Calculations on Th3ZrC4 (R-3m) with HSE06 yield a density of 9.88 g/cm³ and an energy above competing phases of 117 meV/atom.
With r2SCAN, we obtain for Nd2Se3 (Fddd) a density of 5.35 g/cm³. In the lab, Nd2Se3 (I-43d) shows a density of 6.67 g/cm³.